Crystal	Symmetry	Theory	Result
Y4NiTe2Se	P2/m, no. 10	r²SCAN+rVV10	unit cell volume 209.0 Å³; number of formula units Z 1
Gd3CuO6	Ia-3, no. 206	r²SCAN+rVV10	volume of the unit cell 1130 Å³; number of formula units Z 8; volume per atom 14.13 Å³
TaVN2	Pmm2, no. 25	MACE-MPA-0 (machine-learned potential)	unit cell volume 39.63 Å³; number of atoms in the cell 4; volume per atom 9.908 Å³
Ti6RhPd	Pm-3, no. 200	DFT-PBEsol	cell volume 123.2 Å³; number of atoms in the cell 8; volume per atom 15.40 Å³
wurtzite GaN	P63mc	DFT-PBE	unit cell volume (Z = 2) 48.60 Å³
AlB	R-3m, no. 166	BEEF-vdW	unit cell volume (hexagonal axes) 127.9 Å³; number of formula units Z 6
Ge2STe	Cm	DFT (LDA)	conventional cell volume (8 atoms) 178.1 Å³
Ta2TiW3Mo10	Pmmm, no. 47	EAM (force field)	unit cell volume (Z = 1) 257.0 Å³
YGaSi2	P4/mmm	DFT-PBEsol	volume of the conventional unit cell 70.92 Å³; number of formula units Z 1
KRbMgZn2Se4	Cm, no. 8	DFT-PBEsol	unit cell volume 452.4 Å³; number of formula units Z 2
Mg3Cd	P63/mmc	DFT-PBE	cell volume V 174.8 Å³; number of atoms in the cell 8; volume per atom 21.85 Å³
VTiNbN3	I4mm, no. 107	MACE-MPA-0 (machine-learned potential)	unit cell volume 117.8 Å³; number of atoms in the cell 12; volume per atom 9.817 Å³
TaFe3Ir4Sb4	P-43m, no. 215	DFT-r2SCAN	conventional cell volume 229.3 Å³; number of formula units Z 1
Bi3Sb	Pm, no. 6	PBE+D3	unit-cell volume (4 atoms) 138.4 Å³; volume per atom 34.60 Å³
K2EuGeSe5	P21/c	HSE06+D3	cell volume (Z = 4) 987.8 Å³
PbCd2SSe2	P3m1	DFT-PBEsol	cell volume 278.9 Å³; number of atoms in the cell 12
BeCdHg4Zn2Te8	Cm	PET-OMat-S (machine-learned potential)	unit cell volume 1056 Å³; number of atoms in the cell 32
RbLiZnSe2	I-4m2, no. 119	DFT-PBEsol	volume of the unit cell 234.9 Å³; number of atoms in the cell 10
Mn2Al	I4/mmm, no. 139	DFT-r2SCAN	volume of the unit cell (6 atoms) 81.06 Å³
Ge5Si3	P3m1, no. 156	Tersoff (force field)	conventional cell volume 172.8 Å³; number of formula units Z 1; volume per atom 21.60 Å³
Zr2S	P63/mmc, no. 194	HSE12	unit cell volume 120.5 Å³; number of formula units Z 2
Au2HgSiS2Se2	Fmm2, no. 42	PBEsol+D3	unit-cell volume (Z = 4) 729.3 Å³
KP	P212121, no. 19	PET-OMAD-S (machine-learned potential)	unit cell volume (Z = 8) 434.3 Å³
ScZrTi2Bi2	I4mm, no. 107	TM	cell volume V 258.3 Å³; number of formula units Z 2